Simulation summary

compound & symmetry & system & theory & result \\
\hline
AuCu₄Mn & Cmmm, no. 65 & - & DFT-r2SCAN & energy above hull 48 meV/atom; cohesive energy 3.77 eV/atom; states at Fermi level 0.34 per eV per atom; unenhanced Sommerfeld coefficient 4.86 mJ/(mol K²); density 10.69 g/cm³; formation energy with spin-orbit coupling -0.078 eV/atom \\
Mn₇Y₂B₃ & P6/mmm, no. 191 & - & DFT-r2SCAN & energy above hull 66 meV/atom; cohesive energy 4.36 eV/atom; states at Fermi level 0.56 per eV per atom; unenhanced Sommerfeld coefficient 15.8 mJ/(mol K²); density 6.21 g/cm³ \\
HfNi6Sb & P4/mmm & - & PBEsol+DMFT & electronic heat capacity coefficient γ 9.608 mJ/(mol K²) \\
GaCo₅Nb₂B₂ & P4/mbm, no. 127 & - & DFT-r2SCAN & energy above hull 24 meV/atom; cohesive energy 5.53 eV/atom; states at Fermi level 0.56 per eV per atom; unenhanced Sommerfeld coefficient 13.3 mJ/(mol K²); density 8.66 g/cm³ \\
Li2YbNb2O7 & Imm2 & - & DFT-r2SCAN & energy above hull 52 meV/atom; cohesive energy 6.05 eV/atom; states at Fermi level 0.45 per eV per atom; unenhanced Sommerfeld coefficient 12.7 mJ/(mol K²); density 5.73 g/cm³; formation energy with spin-orbit coupling -2.892 eV/atom \\
Ni5GaP & P4/mmm & -0.8% biaxial strain in the (100) plane & PBEsol+DMFT & electronic heat capacity coefficient γ 3.304 mJ/(mol K²) \\
Y2ReB6 & Pbam & - & DFT-r2SCAN & energy above hull 0.0 meV/atom; cohesive energy 6.56 eV/atom; states at Fermi level 0.19 per eV per atom; unenhanced Sommerfeld coefficient 3.96 mJ/(mol K²); density 7.30 g/cm³; formation energy with spin-orbit coupling -0.670 eV/atom \\
AlGaTi₄ & C2/m, no. 12 & - & DFT-r2SCAN & energy above hull 59 meV/atom; cohesive energy 4.54 eV/atom; states at Fermi level 0.47 per eV per atom; unenhanced Sommerfeld coefficient 6.72 mJ/(mol K²); density 4.91 g/cm³ \\
Mo₄HfSc & F-43m, no. 216 & pressure: 10 GPa & PBEsol+DMFT & electronic heat capacity coefficient γ 11.244 mJ/(mol K²) \\
ZnRh₅Mn₄ & P4/mmm, no. 123 & - & DFT-r2SCAN & energy above hull 3 meV/atom; cohesive energy 4.59 eV/atom; states at Fermi level 0.71 per eV per atom; unenhanced Sommerfeld coefficient 16.8 mJ/(mol K²); density 9.67 g/cm³ \\
Ru₂Cr & C2/m, no. 12 & - & PBEsol+DMFT & electronic heat capacity coefficient γ 9.747 mJ/(mol K²) \\
Ca3Au3Al & C2/m & - & DFT-r2SCAN & energy above hull 37 meV/atom; cohesive energy 3.65 eV/atom; states at Fermi level 0.54 per eV per atom; unenhanced Sommerfeld coefficient 8.96 mJ/(mol K²); density 7.28 g/cm³; formation energy with spin-orbit coupling -0.790 eV/atom \\
Ni₇Co₂ & P-31m, no. 162 & - & DFT-r2SCAN & energy above hull 13 meV/atom; cohesive energy 4.67 eV/atom; states at Fermi level 0.97 per eV per atom; unenhanced Sommerfeld coefficient 20.52 mJ/(mol K²); density 9.25 g/cm³ \\
Ti₆Ge₂Sb & P-62m, no. 189 & - & DFT-r2SCAN & energy above hull 81 meV/atom; cohesive energy 4.83 eV/atom; states at Fermi level 0.45 per eV per atom; unenhanced Sommerfeld coefficient 9.54 mJ/(mol K²); density 5.95 g/cm³; formation energy with spin-orbit coupling -0.559 eV/atom \\
Ru₂CaGe₂ & I4/mmm, no. 139 & - & DFT-r2SCAN & vibrational entropy (50 K) 11.5 J/(mol K); vibrational entropy (100 K) 46.0 J/(mol K); vibrational entropy (200 K) 109.5 J/(mol K); vibrational entropy (298 K) 154.0 J/(mol K); vibrational entropy (600 K) 238.0 J/(mol K); vibrational entropy (1000 K) 301.0 J/(mol K) \\
BiNiIn & F-43m, no. 216 & - & PBEsol+DMFT & electronic heat capacity coefficient γ 3.444 mJ/(mol K²) \\
3R-AlAgO₂ & - & - & DFT-PBEsol & lowest optical phonon at the zone centre (negative if imaginary) 98.64 cm⁻¹; mean linear thermal expansion coefficient at 300 K 7.230 10⁻⁶/K; thermal expansion coefficient across the c axis at 300 K 9.086 10⁻⁶/K; thermal expansion coefficient along the c axis at 300 K 3.518 10⁻⁶/K; mean Grüneisen parameter at 300 K 1.309; heat capacity at constant pressure at 300 K 74.36 J/(mol K) \\
Ca₂Sb₂O₇ & Imma, no. 74 & - & DFT-r2SCAN & vibrational entropy (50 K) 11 J/(mol K); vibrational entropy (100 K) 48 J/(mol K); vibrational entropy (200 K) 134 J/(mol K); vibrational entropy (298 K) 209 J/(mol K); vibrational entropy (600 K) 373 J/(mol K); vibrational entropy (1000 K) 506 J/(mol K) \\
Mg3Ga2 & P4/mbm & - & DFT-r2SCAN & energy above hull 37 meV/atom; cohesive energy 2.29 eV/atom; states at Fermi level 0.36 per eV per atom; unenhanced Sommerfeld coefficient 4.20 mJ/(mol K²); density 3.56 g/cm³ \\
V₂Zr₂CN₃ & Cmmm, no. 65 & constrained to the Ti₂V₂CN₃ lattice & PBEsol+DMFT & electronic heat capacity coefficient γ 13.672 mJ/(mol K²) \\
In₂MnSe₂S₂ & C2, no. 5 & - & r²SCAN+rVV10 & vibrational entropy (50 K) 39.9 J/(mol K); vibrational entropy (100 K) 97.3 J/(mol K); vibrational entropy (200 K) 189.0 J/(mol K); vibrational entropy (298 K) 252.0 J/(mol K); vibrational entropy (600 K) 369.6 J/(mol K); vibrational entropy (1000 K) 457.8 J/(mol K) \\
Ga₂InAs₃ & Cc, no. 9 & - & r²SCAN+rVV10 & vibrational entropy (50 K) 25.8 J/(mol K); vibrational entropy (100 K) 73.2 J/(mol K); vibrational entropy (200 K) 151.2 J/(mol K); vibrational entropy (298 K) 205.8 J/(mol K); vibrational entropy (600 K) 306.6 J/(mol K); vibrational entropy (1000 K) 382.2 J/(mol K) \\
Cs₂NaMnC₆N₆ & P2₁/c, no. 14 & - & DFT-r2SCAN & isochoric heat capacity (50 K) 107 J/(mol K); isochoric heat capacity (100 K) 179 J/(mol K); isochoric heat capacity (200 K) 266 J/(mol K); isochoric heat capacity (298 K) 304 J/(mol K); isochoric heat capacity (600 K) 344 J/(mol K); isochoric heat capacity (1000 K) 368 J/(mol K) \\
BeZn₃S₄ & I-42m, no. 121 & - & a learned potential, harmonic, on a structure that the potential relaxed and DFT didn't & ratio of the lowest phonon gap's upper edge to its lower (1 if there is no gap) by a learned potential 1.24; zero-point energy by a learned potential 49.1 meV per atom; vibrational entropy at 298 K by a learned potential 201.6 J/(mol K) \\